| Crystal | Symmetry | Functional | Result |
|---|---|---|---|
| AlCu | Cmcm, orthorhombic | GGA-PBEsol | volume of the unit cell 106.5 Å³; number of atoms in the cell 8 |
| ordered Zr0.25Ti0.75S2 | C222, orthorhombic | SevenNet-l3i5 (machine-learned potential) | volume of the unit cell 492.4 Å³; number of atoms in the cell 24 |
| CaAg4In6 | I-42m | r²SCAN | volume of the unit cell (Z = 2) 530.9 Å³ |
| SiSn | P-4m2, tetragonal | GFN1-xTB (tight binding) | volume of the unit cell 216.3 Å³; number of formula units Z 4; volume per atom 27.03 Å³ |